Hf2Zn2Ga (No. 65) by DFT-r2SCAN → distance to the convex hull 71 meV/atom, atomization energy per atom 4.05 eV/atom, DOS at EF 0.39 per eV per atom, bare Sommerfeld coefficient 4.55 mJ/(mol K²), mass density 10.87 g/cm^3, formation energy with SOC -0.342 eV/atom
Hg(SeH)I (No. 160) by r2SCAN+rVV10 → distance to the convex hull 79 meV/atom, atomization energy per atom 1.94 eV/atom, DOS at EF 0.006 per eV per atom, bare Sommerfeld coefficient 0.056 mJ/(mol K²), mass density 5.99 g/cm^3, formation energy with SOC -0.130 eV/atom
Ca4Au2N (No. 139) by DFT-r2SCAN → distance to the convex hull 45 meV/atom, atomization energy per atom 3.68 eV/atom, DOS at EF 0.32 per eV per atom, bare Sommerfeld coefficient 5.25 mJ/(mol K²), mass density 5.58 g/cm^3, formation energy with SOC -0.829 eV/atom
ordered CaMg1.5Zn0.5 (No. 166) by DFT-r2SCAN → distance to the convex hull 34 meV/atom, atomization energy per atom 1.94 eV/atom, DOS at EF 0.62 per eV per atom, bare Sommerfeld coefficient 4.35 mJ/(mol K²), mass density 2.33 g/cm^3